First-principles data

NaPd3 in I4/mmm
functional: PET-OMat-S (machine-learned potential)
unit cell volume: 129.8 Å³
number of atoms in the cell: 8

Zr7TiNi8BAs7 in Cm
functional: r2SCAN meta-GGA
unit cell volume (Z = 2): 709.0 Å³

Cu4AuPO4 in P-1
functional: r2SCAN+rVV10
unit cell volume (80 atoms): 932.8 Å³

BaSrSi4 in F-43m
functional: MS-PBEl
unit cell volume: 596.3 Å³
number of formula units Z: 4

NaMo6Te8 in R-3
functional: r2SCAN meta-GGA
unit cell volume (hexagonal axes, 45 atoms): 1150 Å³

BiSH in P4/nmm
functional: SevenNet-0 (machine-learned potential)
remark: doubtful: it relaxed to a cell whose proportions differ from the given one's by over 8%
unit cell volume (Z = 2): 100.3 Å³

Ho14Si4As13 in P-3m1
functional: r2SCAN meta-GGA
unit cell volume (31 atoms): 722.9 Å³

Sc4C3 in I-43d
functional: DFT (PBEsol)
unit cell volume (Z = 4): 362.9 Å³

RbSbF6 in Fm-3m
functional: DFT (PBE)
unit cell volume (32 atoms): 865.0 Å³

Ir2PtAl3 in Cmmm
functional: HISS
unit cell volume: 162.5 Å³
number of atoms in the cell: 12

PtMo2S3Se3 in P3m1
functional: rVV10
unit cell volume (9 atoms): 183.7 Å³

LaBi3O6 in I4/mmm
functional: r2SCAN+rVV10
unit cell volume: 1396 Å³
number of formula units Z: 8